Calculated properties

crystal & symmetry & method & result \\
\hline
CaNiBN & P4/nmm & r2SCAN & volume 11.7 Å³ per atom \\
OsAsP & P2/m, no. 10 & r2SCAN+rVV10 & density 10.37 g/cm³; energy above competing phases 42 meV/atom; cohesive energy 5.48 eV/atom \\
PtSe2 & R-3m & HSE06+D3, of the electrons alone, at long wavelengths & birefringence 1.006; refractive index 3.789 \\
Nb-Au-Zn compound NbAuZn4 & P6/mmm, no. 191 & r2SCAN & wavelength (dip in reflectance) 460 nm; reflectance (dip in reflectance) 35 % \\